Simulation summary

Formula, Space group, Functional, "W_adh with MgO(001) (DFT, r²SCAN+rVV10) [J/m2]", γ_int with MgO(001) (r2SCAN+rVV10) [J/m2], r2SCAN+rVV10 wetting ratio with MgO(001)
Sr₆CaH₁₂, "R3̄, #148", r²SCAN+rVV10, 0.46, 1.22, 0.56